{"compound": "HoAl3C3", "space_group": "P63/mmc, No. 194", "method": "DFT (r2SCAN)", "splitting of the top two valence bands [eV]": 0.21}
{"compound": "Cu2GeTe3(101) on top of GaS(0001)", "method": "r²SCAN+rVV10", "shortest nearest-neighbour distance across the interface [Å]": 2.33, "interfacial dipole [eV]": 0.154}
{"compound": "ZrRh5Si", "space_group": "P4/mmm, No. 123", "method": "DFT (r2SCAN)", "Bader volume averaged over Zr sites [Å^3]": 11.8, "Bader volume averaged over Rh sites [Å^3]": 16.7, "Bader volume averaged over Si sites [Å^3]": 9.2}
{"compound": "Hf4Se5S3", "space_group": "Pm, No. 6", "method": "DD-RSH-CAM+SOC", "theoretical smallest valence-to-conduction band gap at the same k-point [eV]": 1.247}
{"compound": "Cs2Pd3Se4", "space_group": "Fmmm, No. 69", "system": "mobile electrons", "method": "r²SCAN with spin–orbit coupling", "remark": "The undoped crystal's own electrons and holes change the coefficient by 10 μV/K or more up to 10¹⁸ per cm³ at 900 K, and the second set's often at heavier doping and lower temperature too. Those values hang on the gap, and on giving electrons and holes the same relaxation time. r2SCAN usually makes a gap too narrow. HSE06 gives these bands a gap of 1.80 eV", "thermopower S with 1e+18 carriers/cm³ at 900 K [uV/K]": -660, "thermopower S with 1e+19 carriers/cm³ at 900 K [uV/K]": -554, "thermopower S with 1e+20 carriers/cm³ at 900 K [uV/K]": -357, "thermopower S with 1e+21 carriers/cm³ at 900 K [uV/K]": -158}
{"compound": "Cu2BeGeS4", "space_group": "I-42m, No. 121", "method": "DFT (r2SCAN)", "phononic thermal conductivity κ_ph parallel to the crystallographic a axis at 300 K from the BTE at the r2SCAN level [W/mK]": 9.48, "lattice contribution to the thermal conductivity along b at 300 K (Boltzmann transport, r2SCAN meta-GGA) [W/mK]": 9.48, "κ_L,c(300 K) from DFT (r2SCAN) + phonon BTE [W/mK]": 8.62, "phonon mean free path at 50% cumulative lattice thermal conductivity at 300 K (BTE, r2SCAN) [nm]": 127.2, "direction-averaged phonon thermal conductivity of the isotopically pure crystal at 300 K from the Boltzmann transport equation with r2SCAN [W/mK]": 9.33, "four-phonon contribution to the total scattering rate of heat-carrying phonons at 300 K (BTE, r2SCAN) [%]": 12.0}
{"compound": "PbSe(110) on top of CuGaS2(110)", "method": "r²SCAN+rVV10", "W_sep [J m⁻²]": 0.580, "shortest nearest-neighbour distance across the interface [Å]": 2.44, "interfacial dipole [eV]": -1.11}
{"compound": "CdZnGe2P4", "space_group": "I-4, No. 82", "system": "calculated at 300 K", "method": "DFT (r2SCAN)", "cutoff frequency for 50% of the phonon heat transport in 100 nm grains [1/cm]": 66, "cutoff frequency for 90% of the phonon heat transport in 100 nm grains [1/cm]": 151}
{"compound": "PtS2Cl2", "space_group": "C2/m, No. 12", "method": "vdW-DF-cx", "bulk modulus K [GPa]": 38}
{"compound": "CuMnTeO6", "space_group": "Pc, No. 7", "method": "r²SCAN+U", "formation energy per atom [eV/atom]": -1.28}
{"compound": "LaIn", "space_group": "Cmcm, No. 63", "method": "DFT (r2SCAN)", "Bader volume averaged over La sites [Å^3]": 27.1, "Bader volume averaged over In sites [Å^3]": 33.2}
{"compound": "Li3BiS4", "space_group": "I-42m, No. 121", "method": "DFT (r2SCAN)", "cell volume per atom [Å^3/atom]": 22.4}